Crystal & Case & Theory & Energy relative to the unstrained cell [meV/atom] & Uniaxial stress, positive in tension [GPa] \\
\hline
pyrite-type magnesium peroxide & +3% uniaxial deformation along [001], cell otherwise fixed & r2SCAN & 6.555 & 7.130 \\